First-principles data

At the r²SCAN level, LaRhAsN (P4/nmm) shows a bulk modulus of 145 GPa.